We ran r2SCAN on niocalite (Ca₇NbSi₄O₁₇F) and found that its EFG V_zz (Nb) is -9.01 ×10²¹ V/m², its EFG asymmetry parameter η at the Nb site is 0.65, its magnitude of e²qQ/h at the Nb site is 69.7 MHz, its maximum niobium nuclear quadrupole resonance (NQR) frequency is 11.2 MHz, its EFG V_zz (F) is -1.63 ×10²¹ V/m² and its EFG asymmetry parameter η at the F site is 0.65.
We ran r2SCAN on Y₂UO₆ (space group Immm, No. 71) and found that its EFG V_zz (Y) is 1.28 ×10²¹ V/m², its EFG asymmetry parameter η at the Y site is 0.09, its EFG V_zz (U) is -9.70 ×10²¹ V/m² and its EFG asymmetry parameter η at the U site is 0.79.
We ran r2SCAN on SmRh₂B₂C (space group I4/mmm, No. 139) and found that its EFG V_zz (C) is -2.80 ×10²¹ V/m² and its EFG asymmetry parameter η at the C site is 0.00.
We ran r2SCAN+rVV10 on K₂Li₂USe₄ (space group C2/m, No. 12) and found that its EFG V_zz (K) is -0.53 ×10²¹ V/m², its EFG asymmetry parameter η at the K site is 0.22, its magnitude of e²qQ/h at the K site is 0.774 MHz, its maximum potassium nuclear quadrupole resonance (NQR) frequency is 0.390 MHz, its EFG V_zz (Li) is -0.029 ×10²¹ V/m² and its EFG asymmetry parameter η at the Li site is 0.26.
When CuCoMnO4 (space group P4122) is calculated with r2SCAN+U, the EFG V_zz (Cu) is -1.45 ×10²¹ V/m², the EFG asymmetry parameter η at the Cu site is 0.94, the magnitude of e²qQ/h at the Cu site is 7.71 MHz, the maximum copper nuclear quadrupole resonance (NQR) frequency is 4.38 MHz, the EFG V_zz (Co) is 1.06 ×10²¹ V/m² and the EFG asymmetry parameter η at the Co site is 0.03.
When CaY₂In₉ (space group P4/mmm, No. 123) is calculated with r2SCAN, the EFG V_zz (Ca) is 0.38 ×10²¹ V/m², the EFG asymmetry parameter η at the Ca site is 0.00, the magnitude of e²qQ/h at the Ca site is 0.377 MHz, the maximum calcium nuclear quadrupole resonance (NQR) frequency is 0.081 MHz, the EFG V_zz (Y) is -0.58 ×10²¹ V/m² and the EFG asymmetry parameter η at the Y site is 0.00.
We ran r2SCAN on Rh₂InGe (space group Pmmn, No. 59) and found that its EFG V_zz (Ge) is 5.48 ×10²¹ V/m², its EFG asymmetry parameter η at the Ge site is 0.68, its magnitude of e²qQ/h at the Ge site is 26.0 MHz and its maximum germanium nuclear quadrupole resonance (NQR) frequency is 4.16 MHz.
We ran r2SCAN on YZn₅ (space group P6/mmm, No. 191) and found that its EFG V_zz (Y) is 2.09 ×10²¹ V/m² and its EFG asymmetry parameter η at the Y site is 0.00.
We ran r2SCAN on Pd₂Ag₃Au₄ (space group C2/m, No. 12) and found that its EFG V_zz (Pd) is -1.11 ×10²¹ V/m², its magnitude of e²qQ/h at the Pd site is 17.7 MHz and its maximum palladium nuclear quadrupole resonance (NQR) frequency is 5.21 MHz.
We ran r2SCAN on Th₂N₂Po (space group I4/mmm, No. 139) and found that its EFG V_zz (Th) is 34.5 ×10²¹ V/m², its EFG asymmetry parameter η at the Th site is 0.00, its magnitude of e²qQ/h at the Th site is 2593 MHz, its maximum thorium nuclear quadrupole resonance (NQR) frequency is 778 MHz, its EFG V_zz (N) is 0.67 ×10²¹ V/m² and its EFG asymmetry parameter η at the N site is 0.00.
We ran r2SCAN on K2MgSi4O10 (space group P-1) and found that its EFG V_zz (Mg) is -1.73 ×10²¹ V/m², its EFG asymmetry parameter η at the Mg site is 0.22, its magnitude of e²qQ/h at the Mg site is 8.35 MHz and its maximum magnesium nuclear quadrupole resonance (NQR) frequency is 2.48 MHz.
When Na4ScSbO6 (space group C2) is calculated with r2SCAN, the EFG V_zz (Sc) is 2.28 ×10²¹ V/m², the EFG asymmetry parameter η at the Sc site is 0.06, the magnitude of e²qQ/h at the Sc site is 12.1 MHz, the maximum scandium nuclear quadrupole resonance (NQR) frequency is 2.59 MHz, the EFG V_zz (Sb) is -1.50 ×10²¹ V/m² and the EFG asymmetry parameter η at the Sb site is 0.53.
When Na₂BaSiO₄ (space group I4̄2m, No. 121) is calculated with r2SCAN, the EFG V_zz (Na) is 2.46 ×10²¹ V/m², the EFG asymmetry parameter η at the Na site is 0.00, the magnitude of e²qQ/h at the Na site is 6.18 MHz, the maximum sodium nuclear quadrupole resonance (NQR) frequency is 3.09 MHz, the EFG V_zz (Ba) is -8.89 ×10²¹ V/m² and the EFG asymmetry parameter η at the Ba site is 0.00.
When YCo2Cu (space group R3m) is calculated with r2SCAN, the EFG V_zz (Y) is -8.83 ×10²¹ V/m², the EFG asymmetry parameter η at the Y site is 0.00, the EFG V_zz (Cu) is 4.11 ×10²¹ V/m², the EFG asymmetry parameter η at the Cu site is 0.00, the magnitude of e²qQ/h at the Cu site is 21.9 MHz and the maximum copper nuclear quadrupole resonance (NQR) frequency is 10.9 MHz.
We ran r2SCAN on ordered Cu₂Se₂.₅S₀.₅ (space group Pmmn, No. 59) and found that its EFG V_zz (S) is 5.52 ×10²¹ V/m², its EFG asymmetry parameter η at the S site is 0.69, its magnitude of e²qQ/h at the S site is 9.27 MHz and its maximum sulfur nuclear quadrupole resonance (NQR) frequency is 4.99 MHz.
We ran r2SCAN on CsMg2Zn2P3 (space group Pmmm) and found that its EFG V_zz (Cs) is -3.35 ×10²¹ V/m², its EFG asymmetry parameter η at the Cs site is 0.45, its magnitude of e²qQ/h at the Cs site is 0.278 MHz, its maximum cesium nuclear quadrupole resonance (NQR) frequency is 0.058 MHz, its EFG V_zz (Mg) is -1.32 ×10²¹ V/m² and its EFG asymmetry parameter η at the Mg site is 0.55.
We ran r2SCAN on LaYRh₂Ga₂ (space group P3̄m1, No. 164) and found that its EFG V_zz (Rh) is 10.6 ×10²¹ V/m², its EFG asymmetry parameter η at the Rh site is 0.00, its EFG V_zz (Ga) is 14.2 ×10²¹ V/m², its EFG asymmetry parameter η at the Ga site is 0.00, its magnitude of e²qQ/h at the Ga site is 58.9 MHz and its maximum gallium nuclear quadrupole resonance (NQR) frequency is 29.4 MHz.
We ran r2SCAN on PdPtAg₂ (space group R3m, No. 160) and found that its EFG V_zz (Pd) is -1.29 ×10²¹ V/m², its EFG asymmetry parameter η at the Pd site is 0.00, its magnitude of e²qQ/h at the Pd site is 20.5 MHz and its maximum palladium nuclear quadrupole resonance (NQR) frequency is 6.16 MHz.
We ran r2SCAN on CaNi₄Ga₂ (space group P4₂/mnm, No. 136) and found that its EFG V_zz (Ca) is 0.92 ×10²¹ V/m², its EFG asymmetry parameter η at the Ca site is 0.49, its magnitude of e²qQ/h at the Ca site is 0.910 MHz, its maximum calcium nuclear quadrupole resonance (NQR) frequency is 0.190 MHz, its EFG V_zz (Ni) is -1.41 ×10²¹ V/m² and its EFG asymmetry parameter η at the Ni site is 0.86.
When Sc₃Ru₃As₂P (space group P6̄2m, No. 189) is calculated with r2SCAN, the EFG V_zz (P) is -1.22 ×10²¹ V/m² and the EFG asymmetry parameter η at the P site is 0.00.
We ran r2SCAN on Ti₄Ga₃ (space group P6₃/m, No. 176) and found that its EFG V_zz (Ga) is -4.51 ×10²¹ V/m², its EFG asymmetry parameter η at the Ga site is 0.98, its magnitude of e²qQ/h at the Ga site is 18.6 MHz and its maximum gallium nuclear quadrupole resonance (NQR) frequency is 10.7 MHz.
We ran r2SCAN+rVV10 on Ba₂AuSe (space group Cmcm, No. 63) and found that its EFG V_zz (Se) is 0.99 ×10²¹ V/m² and its EFG asymmetry parameter η at the Se site is 0.57.
When Au₂ZnAl (space group P4mm, No. 99) is calculated with r2SCAN, the EFG V_zz (Zn) is -4.01 ×10²¹ V/m², the EFG asymmetry parameter η at the Zn site is 0.00, the magnitude of e²qQ/h at the Zn site is 11.8 MHz, the maximum zinc nuclear quadrupole resonance (NQR) frequency is 3.55 MHz, the EFG V_zz (Al) is -2.52 ×10²¹ V/m² and the EFG asymmetry parameter η at the Al site is 0.00.
We ran r2SCAN on Na₂BaPbO₄ (space group I4̄2m, No. 121) and found that its EFG V_zz (Na) is 2.59 ×10²¹ V/m², its EFG asymmetry parameter η at the Na site is 0.00, its magnitude of e²qQ/h at the Na site is 6.50 MHz, its maximum sodium nuclear quadrupole resonance (NQR) frequency is 3.25 MHz, its EFG V_zz (Ba) is 3.64 ×10²¹ V/m² and its EFG asymmetry parameter η at the Ba site is 0.00.
When Cu₂MgMnS₄ (space group I4̄2m, No. 121) is calculated with r2SCAN, the EFG V_zz (Cu) is -0.01 ×10²¹ V/m², the EFG V_zz (Mg) is 0.15 ×10²¹ V/m², the EFG asymmetry parameter η at the Mg site is 0.00, the magnitude of e²qQ/h at the Mg site is 0.709 MHz, the maximum magnesium nuclear quadrupole resonance (NQR) frequency is 0.213 MHz and the EFG V_zz (Mn) is -1.40 ×10²¹ V/m².
We ran r2SCAN+U on CaAg₂NiF₆ (space group Pmmn, No. 59) and found that its EFG V_zz (Ag) is -4.22 ×10²¹ V/m², its EFG asymmetry parameter η at the Ag site is 0.80, its EFG V_zz (Ca) is -2.25 ×10²¹ V/m², its EFG asymmetry parameter η at the Ca site is 0.38, its magnitude of e²qQ/h at the Ca site is 2.22 MHz and its maximum calcium nuclear quadrupole resonance (NQR) frequency is 0.469 MHz.
When NaCeSeS (space group R3m) is calculated with r2SCAN+rVV10, the EFG V_zz (Na) is 0.014 ×10²¹ V/m², the EFG asymmetry parameter η at the Na site is 0.00, the magnitude of e²qQ/h at the Na site is 0.036 MHz, the maximum sodium nuclear quadrupole resonance (NQR) frequency is 0.018 MHz, the EFG V_zz (Se) is 0.74 ×10²¹ V/m² and the EFG asymmetry parameter η at the Se site is 0.00.
We ran r2SCAN on La2Ga3Ge (space group P-6m2) and found that its EFG V_zz (La) is 4.25 ×10²¹ V/m², its EFG asymmetry parameter η at the La site is 0.00, its magnitude of e²qQ/h at the La site is 21.2 MHz, its maximum lanthanum nuclear quadrupole resonance (NQR) frequency is 4.54 MHz, its EFG V_zz (Ge) is -7.46 ×10²¹ V/m² and its EFG asymmetry parameter η at the Ge site is 0.00.
We ran r2SCAN on Nb₁₄MoIn (space group P4/mmm, No. 123) and found that its EFG V_zz (Mo) is 0.95 ×10²¹ V/m², its EFG asymmetry parameter η at the Mo site is 0.00, its magnitude of e²qQ/h at the Mo site is 0.505 MHz, its maximum molybdenum nuclear quadrupole resonance (NQR) frequency is 0.152 MHz, its EFG V_zz (In) is -0.12 ×10²¹ V/m² and its EFG asymmetry parameter η at the In site is 0.00.
We ran r2SCAN on Ca₂MgPd₄Ga₃ (space group P4̄m2, No. 115) and found that its EFG V_zz (Ca) is 1.13 ×10²¹ V/m², its EFG asymmetry parameter η at the Ca site is 0.10, its magnitude of e²qQ/h at the Ca site is 1.11 MHz and its maximum calcium nuclear quadrupole resonance (NQR) frequency is 0.239 MHz.
When Ti5In2Bi (space group I4/mmm) is calculated with r2SCAN, the EFG V_zz (In) is -11.7 ×10²¹ V/m², the EFG asymmetry parameter η at the In site is 0.08, the magnitude of e²qQ/h at the In site is 218 MHz, the maximum indium nuclear quadrupole resonance (NQR) frequency is 36.2 MHz, the EFG V_zz (Bi) is 1.60 ×10²¹ V/m² and the EFG asymmetry parameter η at the Bi site is 0.30.
When GdCoC₂ (space group Amm2, No. 38) is calculated with r2SCAN, the EFG V_zz (Gd) is -6.26 ×10²¹ V/m², the EFG asymmetry parameter η at the Gd site is 0.60, the magnitude of e²qQ/h at the Gd site is 192 MHz, the maximum gadolinium nuclear quadrupole resonance (NQR) frequency is 102 MHz, the EFG V_zz (Co) is 9.16 ×10²¹ V/m² and the EFG asymmetry parameter η at the Co site is 0.24.